Simulation summary

r2SCAN+U gives AgMnP2O8 (C2/m) (remark: has imaginary modes; may be too low, without LO-TO splitting) a maximum phonon frequency of 1147 cm⁻¹.